When MgAs2O4 (P42/mbc) (start: r²SCAN, carriers: holes) is calculated with G₀W₀@r²SCAN, the minimum directional hole effective mass (G₀W₀) is 1.17 mₑ, the one-shot GW effective mass of holes in the heaviest direction is 2.62 mₑ, the assured m*_DOS,h (G₀W₀) is 3.49 mₑ, the Nv*K* (holes, G_0W_0) is 3.9 and the assured Nv*K* for holes from single-shot GW is 2.9.